Formula; Space group; Method; Conventional cell volume (hexagonal axes) [Å³]; Number of formula units Z
Co3PtSi4; R3, No. 146; PBEsol; 275.3; 3